Task: estimate the RPBE result for the (112) surface of ThLaGeSi3 in Imm2.
Answer: adsorption energy of whole N2 in RPBE -0.12 eV